First-principles data

compound & method & remark & static permittivity of the film's bulk crystal along the normal & electronic permittivity of the film's bulk crystal along the normal \\
\hline
Fm-3m SrF2(111) on monolayer SnS2 & r2SCAN+rVV10 & this method missed its lab check & 6.49 & 2.18 \\
perovskite LaLuO3(100) on a fcc Pd(100) substrate & r2SCAN+rVV10 & this method missed its lab check & 25.0 & 4.44 \\
cubic BaF2(111) on a cubic Ir(110) substrate & r2SCAN+rVV10 & this method missed its lab check & 7.33 & 2.30 \\
cubic CaF2(110) on a bcc Mo(110) substrate & r2SCAN+rVV10 & this method missed its lab check & 7.05 & 2.20 \\
trigonal Mg(OH)2(0001) on a fcc Pd(111) substrate & r2SCAN+rVV10 & this method missed its lab check & 4.10 & 2.56 \\
orthorhombic YF3(010) on a cubic TaN(100) substrate & r2SCAN+rVV10 & this method missed its lab check & 8.93 & 2.59 \\
orthorhombic ScAlN2(110) on an α-W(110) substrate & r2SCAN+rVV10 & this method missed its lab check & 10.3 & 5.37 \\